Within DFT (r2SCAN), SrMgPtZn2 in Imm2 is found to have a magnitude of the Mg quadrupole coupling constant of 4.46 MHz and a Mg NQR frequency ν_NQR (highest line) of 1.19 MHz.
Li5MgPd3GeSb2 in Imm2 was studied in r2SCAN+rVV10, where its G equals 36 GPa and its Young's modulus of elasticity equals 94 GPa.